DFT-r2SCAN run on RaSr3F8 [Pm-3m] finished: E_hull = 29 meV/atom, cohesive energy = 5.33 eV per atom, mass per unit volume = 5.06 g cm⁻³, formation energy per atom including spin-orbit coupling = -4.168 eV per atom
DFT-r2SCAN run on Yb4Bi3O12 [#1] finished: E_hull = 14 meV/atom, cohesive energy = 4.94 eV per atom, mass per unit volume = 9.51 g cm⁻³, formation energy per atom including spin-orbit coupling = -2.303 eV per atom